[r2SCAN+rVV10] tetragonal MgAl2Te4 [I-42m, tetragonal]: magnetic moment = 0.00 μB per atom
[HSE06] RaMo6O12 [P1]: magnetic moment = 0.00 μB per atom
[SCAN0] monoclinic CsCrSb2S7 [C2, monoclinic], ferromagnetic alignment: magnetic moment = 0.27 μB per atom
[r2SCAN+U] monoclinic Ag2Ni(BO3)2 [C2/m, monoclinic]: magnetic moment = 0.00 μB per atom
[r²SCAN] trigonal Zr6C2N [P-31m, trigonal]: magnetic moment = 0.16 μB per atom
[HSE06] monoclinic BaLaNiSbO6 [Cm, monoclinic], at 2 GPa: magnetic moment = 0.20 μB per atom
[r2SCAN+rVV10] trigonal Fe3TaSe5 [P3m1, trigonal]: magnetic moment = 0.08 μB per atom
[r²SCAN] hexagonal Ag6AuIn [P-6m2, hexagonal]: magnetic moment = 0.00 μB per atom
[r²SCAN] MnGaB [Pmmn] (remark: the magnetic order is undecided): magnetic moment = 0.72 μB per atom
[HSE06] orthorhombic Mn5Pt [Cmmm, orthorhombic], strained +2.25% in shear between [001] and [100]: magnetic moment = 0.00 μB per atom
[r²SCAN] Sr2CoSe4 [P21/c] (remark: the magnetic order is undecided): magnetic moment = 0.03 μB per atom
[r2SCAN+rVV10] Mg3Ag2 [I4/mmm]: magnetic moment = 0.00 μB per atom
[r²SCAN] thallium iridate pyrochlore: magnetic moment = 0.18 μB per atom
[r2SCAN+rVV10] monoclinic Y2RhGa3 [Cm, monoclinic]: magnetic moment = 0.00 μB per atom
[HSE06] monoclinic CrTiO4 [Cc, monoclinic]: magnetic moment = 0.33 μB per atom
[r²SCAN] rhombohedral ScMo2Fe9 [R-3m, rhombohedral]: magnetic moment = 1.69 μB per atom